Computed values

ordered AlSb0.75As0.25 in P-43m, no. 215 by r2SCAN+rVV10 => mean linear expansion coefficient α at 100 K 1.0 10⁻⁶/K, mean linear expansion coefficient α at 200 K 3.6 10⁻⁶/K, mean linear expansion coefficient α at 300 K 4.6 10⁻⁶/K, mean linear expansion coefficient α at 400 K 5.0 10⁻⁶/K, mean linear expansion coefficient α at 500 K 5.2 10⁻⁶/K, mean linear expansion coefficient α at 700 K 5.4 10⁻⁶/K
Ni4TiHf2As4 in Pm, no. 6 by r2SCAN => bulk resistivity times mean free path along the axis where the product is largest 136 ×10⁻¹⁶ Ω m²
V3Se4 in C2/m, no. 12 by r2SCAN => mean V Bader volume 10.8 Å³, mean Se Bader volume 25.9 Å³
CoFe2 in Cmmm, no. 65 by r2SCAN (remark: metallic, and in good metals electrons carry most of the heat) => κe at 300 K (Wiedemann–Franz, PBEsol) 230 W m⁻¹ K⁻¹, ratio of bulk modulus to shear modulus 1.85, longitudinal sound velocity vL 6.41 km/s, S-wave velocity VS 3.60 km/s, average speed of sound 4.00 km/s, Debye temp. 529 K, minimal lattice thermal conductivity (k_min) 1.5 W m⁻¹ K⁻¹
Zn2AgF6 in P4_2/mnm, no. 136 by r2SCAN shifted to the HSE06 gap => calculated onset energy in excess of the band gap Eg 0.04 eV, direct absorption onset at α = 10 μm⁻¹ 3.03 eV, direct contribution to the absorption coefficient at 589 nm 0.00 per μm, maximum theoretical PV efficiency for a 0.5-micrometer-thick absorber (direct absorption only) 8.7 %
SmPr4N5 in I4, no. 79 by r2SCAN => ab-plane hole mass 0.48 m₀, effective hole mass along the crystallographic c axis 0.50 m₀
Ga6InZn2 in P4/mmm, no. 123 by r2SCAN => heat of formation 0.12 eV per atom
SrSn(PO4)2 in C2/c, (311) surface, ending in half a plane of O over half a plane of O and O, from the bulk band edges by HSE06 => CBM depth below vacuum 3.29 eV
ZnNiGe in P4/nmm, no. 129 by r2SCAN => DOS at the Fermi level 0.50 per eV per atom
Ta2SrS5O in Cm, no. 8 by r2SCAN+rVV10 => calculated bandgap 1.57 eV
Fe2H3P3O9 in P6_3/m, no. 176 by r2SCAN+U => Δa/a0 in percent at a ΔV/V0 of 1% 0.46, axial strain εc (%) at a volume strain of 1% 0.08
AlLiCl4 (0 0 1) surface in P2_1/c, no. 14, 2 Cl termination above Li by r2SCAN => γ_surf 0.06 J/m2
VAg7F12 in R-3, no. 148 by r2SCAN with spin–orbit coupling => mL(V) with spins along the c direction 0.007 Bohr magnetons, V orbital moment for magnetization along the a axis -0.014 Bohr magnetons
L21 AlNi2Sc by r2SCAN, with independent particles => film k at 365 nm 2.11, refractive index n of the film at 365 nm 2.28
VF5 in P2_12_12_1, no. 19 by r2SCAN+rVV10 => constant-volume specific heat capacity at 298 K 0.793 J/g·K
Ca0.25Y0.75Mo6S8 in R-3, no. 148, chemically disordered alloy by r2SCAN => heat of formation -1.06 eV per atom